First-principles data

CaLa$_2$Se$_4$ (I$\bar{4}$2d) | HSE06, on the structure from HSEsol, of the electrons alone, at long wavelengths | refractive index n (HSE06): 2.741 | birefringence Δn calculated with HSE06: 0.014